Calculated properties

- rhombohedral PbTlSF (#160): r²SCAN with spin-orbit coupling Rashba coefficient of the valence edge in r2SCAN 0.21 eV Å, valley splitting of the valence edge in r2SCAN 0.000 meV